Calculated properties

According to r2SCAN+rVV10, C24H20Cl2O2 [#2] has a mean net atomic charge of C from Bader analysis of 0.07 e, a mean net atomic charge of H from Bader analysis of 0.05 e, a mean net atomic charge of O from Bader analysis of -1.18 e and a mean net atomic charge of Cl from Bader analysis of -0.23 e.
At the r2SCAN meta-GGA level, Nb3CP [Cmcm] shows a mean net atomic charge of Nb from Bader analysis of 1.17 e, a mean net atomic charge of C from Bader analysis of -1.87 e and a mean net atomic charge of P from Bader analysis of -1.63 e.
At the r2SCAN+rVV10 level, La2ScSb2 [#127] shows a mean net atomic charge of La from Bader analysis of 1.30 e, a mean net atomic charge of Sc from Bader analysis of 0.87 e and a mean net atomic charge of Sb from Bader analysis of -1.74 e.
At the r2SCAN+rVV10 level, GeP [P-3m1] shows a mean net atomic charge of Ge from Bader analysis of 0.52 e and a mean net atomic charge of P from Bader analysis of -0.52 e.
At the r2SCAN meta-GGA level, CaY2Pd9 [#123] shows a mean net atomic charge of Ca from Bader analysis of 1.33 e, a mean net atomic charge of Y from Bader analysis of 1.74 e and a mean net atomic charge of Pd from Bader analysis of -0.53 e.
According to r2SCAN+rVV10, Ba5LaTe6 [#12] has a mean net atomic charge of Ba from Bader analysis of 1.36 e, a mean net atomic charge of La from Bader analysis of 1.72 e and a mean net atomic charge of Te from Bader analysis of -1.42 e.
At the r2SCAN meta-GGA level, Y12MgCo6 [#204] shows a mean net atomic charge of Y from Bader analysis of 1.16 e, a mean net atomic charge of Mg from Bader analysis of -1.53 e and a mean net atomic charge of Co from Bader analysis of -1.86 e.
According to r2SCAN meta-GGA, Ti5Pt [#65] has a mean net atomic charge of Ti from Bader analysis of 0.49 e and a mean net atomic charge of Pt from Bader analysis of -2.44 e.